When rhombohedral C1 Ga2 Nb2 (R-3m) is calculated with r2SCAN meta-GGA, the total magnetic moment per formula unit is 0.00 Bohr magnetons.
We ran r2SCAN meta-GGA on triclinic Ba1 Cu2 F8 (P-1) and found that its total magnetic moment per formula unit is 4.00 Bohr magnetons.
We ran vdW-DF2 on VZnCd2Pb3 (C2/m) (remark: not the ground state) and found that its total magnetic moment per formula unit is 2.09 Bohr magnetons.
When defect pyrochlore TlNbO3 is calculated with HSE06 hybrid DFT, the total magnetic moment per formula unit is 0.00 Bohr magnetons.
When orthorhombic Be1 F7 N1 (Cmc21) is calculated with r2SCAN+rVV10, the total magnetic moment per formula unit is 0.00 Bohr magnetons.
We ran r2SCAN+rVV10 on trigonal As1 H1 Na1 Rb1 (P3m1) and found that its total magnetic moment per formula unit is 0.00 Bohr magnetons.
When rhombohedral B2 Ca1 Co2 O7 (R3c) is calculated with r2SCAN meta-GGA (remark: another spin order may be lower), the total magnetic moment per formula unit is 0.70 Bohr magnetons.
We ran r2SCAN+rVV10 on L21 ScNi2Al and found that its total magnetic moment per formula unit is 0.00 Bohr magnetons.
We ran r2SCAN+rVV10 on 2H-MoTe2 (P63/mmc) and found that its total magnetic moment per formula unit is 0.00 Bohr magnetons.
We ran r2SCAN+U on orthorhombic Mn2 O5 Sc1 (Pbam) and found that its total magnetic moment per formula unit is 0.00 Bohr magnetons.
We ran r2SCAN meta-GGA on ZnIn2SnN4 (I-4) and found that its total magnetic moment per formula unit is 0.00 Bohr magnetons.
We ran r2SCAN meta-GGA on monoclinic Ni4 P4 V3 (Pm) and found that its total magnetic moment per formula unit is 3.05 Bohr magnetons.
We ran r2SCAN+D4 on orthorhombic Hf2 Te11 (Amm2) and found that its total magnetic moment per formula unit is 0.00 Bohr magnetons.
We ran r2SCAN+rVV10 on rhombohedral H6 Na2 O6 Sn1 (R-3) and found that its total magnetic moment per formula unit is 0.00 Bohr magnetons.
When H2CoO2 (P-3m1) is calculated with r2SCAN+rVV10 (remark: other calculations of this phase find no net moment), the total magnetic moment per formula unit is 3.0 Bohr magnetons.
When trigonal Br6 Cd1 In1 V1 (P312) is calculated with HISS (remark: another spin order may be lower), the total magnetic moment per formula unit is 2.01 Bohr magnetons.